Simulation summary

Q: What does mBEEF give for MgZn4Se4Te in #44?
A: The unit cell volume is 499.0 Å³ and the number of formula units Z is 2.

Task: estimate the GGA-PBEsol result for Ti2Tl in #139.
Answer: unit cell volume 109.1 Å³, number of atoms in the cell 6 and volume per atom 18.18 Å³

Task: estimate the r2SCAN+D3(BJ) result for InAl3Ga2Se5S in #8.
Answer: unit cell volume 598.2 Å³ and number of atoms in the cell 24

Q: What does HSE give for TlF in #57?
A: The unit cell volume (Z = 4) is 202.2 Å³.

Q: What does LDA give for Ga3AlO6 in R3?
A: The unit cell volume (hexagonal axes) is 275.3 Å³, the number of atoms in the cell is 30 and the volume per atom is 9.176 Å³.

Q: What does r²SCAN give for BaGe4O9 in #188?
A: The unit cell volume (28 atoms) is 397.0 Å³.

Task: estimate the r²SCAN result for Ti6Ru7Be in #148.
Answer: unit cell volume (hexagonal axes, Z = 3) 585.5 Å³

Q: What does GGA-PBE give for AlGa5P6 in #157?
A: The unit cell volume is 250.5 Å³ and the number of atoms in the cell is 12.

Q: What does r²SCAN give for ScHf in #51?
A: The unit cell volume is 92.44 Å³ and the number of formula units Z is 2.

Q: What does HSE06+D3 give for orthorhombic BeSiN2?
A: The unit cell volume is 129.4 Å³, the number of atoms in the cell is 16 and the volume per atom is 8.090 Å³.

Task: estimate the r²SCAN result for Sr2TiO3F2 in #129.
Answer: unit cell volume (Z = 2) 225.1 Å³

Q: What does r²SCAN give for RbTl2Zn2F7 in #139?
A: The unit cell volume is 373.4 Å³ and the number of atoms in the cell is 24.

Q: What does r²SCAN give for L10 NiFe?
A: The unit cell volume (Z = 1) is 22.34 Å³ and the volume per atom is 11.17 Å³.

Task: estimate the GGA-PBEsol result for HgF2 in Fm-3m.
Answer: unit cell volume (12 atoms) 170.8 Å³ and volume per atom 14.23 Å³

Q: What does r²SCAN give for Ta in #229?
A: The unit cell volume is 36.10 Å³ and the number of atoms in the cell is 2.

Q: What does r2SCAN+rVV10 give for KSiHS in #12?
A: The unit cell volume is 325.4 Å³ and the number of atoms in the cell is 16.

Q: What does HSE give for InGa3Se4Te2 in #8?
A: The unit cell volume is 585.7 Å³ and the number of formula units Z is 2.

Task: estimate the HSE result for W3N in #182.
Answer: unit cell volume 104.6 Å³ and number of formula units Z 2

Q: What does r²SCAN give for AlB in #166?
A: The unit cell volume (hexagonal axes) is 126.6 Å³ and the number of formula units Z is 6.

Q: What does GGA-PBEsol give for RhCu8 in #139?
A: The unit cell volume (Z = 2) is 209.0 Å³.

Task: estimate the MS2 result for CuBiOTe in #129.
Answer: unit cell volume 151.6 Å³ and number of formula units Z 2

Task: estimate the r2SCAN+U result for CuSn(SO4)2 in #2.
Answer: unit cell volume (Z = 1) 142.2 Å³ and volume per atom 11.85 Å³

Q: What does SevenNet-0 (machine-learned potential) give for Rb5H4Cl in #71?
A: The unit cell volume (Z = 2) is 618.2 Å³.

Q: What does MACE-MPA-0 (machine-learned potential) give for Nb4CN3 in Fmm2?
A: The unit cell volume (Z = 4) is 354.6 Å³ and the volume per atom is 11.08 Å³.

Task: estimate the r2SCAN+U result for dolomite-type BaTi(BO3)2 in #148.
Answer: unit cell volume (hexagonal axes) 362.1 Å³, number of atoms in the cell 30 and volume per atom 12.07 Å³

Task: estimate the vdW-DF-cx result for Ni6HfGe4 in #187.
Answer: unit cell volume (11 atoms) 142.0 Å³

Task: estimate the r²SCAN result for SnWO5 in Amm2.
Answer: unit cell volume 194.9 Å³ and number of formula units Z 2

Q: What does HSEsol give for Ta2O3Cl3 in #72?
A: The unit cell volume (Z = 16) is 3113 Å³.

Task: estimate the GGA-PBEsol result for Cs2O in #225.
Answer: unit cell volume 355.2 Å³ and number of atoms in the cell 12

Task: estimate the GGA-PBE result for SrCoGe in #19.
Answer: unit cell volume (12 atoms) 266.9 Å³ and volume per atom 22.24 Å³

Task: estimate the BEEF-vdW result for BeCd5S4Te2 in #156.
Answer: unit cell volume (Z = 1) 331.7 Å³

Task: estimate the rev-vdW-DF2 result for Pd2Se3S in P21.
Answer: unit cell volume 250.3 Å³ and number of formula units Z 2